DFT results

With r2SCAN+rVV10, we obtain for the ScSb(100)/BaSnO3(100) interface, lattice match 2 a minimum interfacial distance of 1.91 Å and an interface dipole of 0.376 eV.
Calculations on the MnGa(001)/BiOCl(001) interface with r2SCAN+rVV10 yield a minimum interfacial distance of 2.92 Å.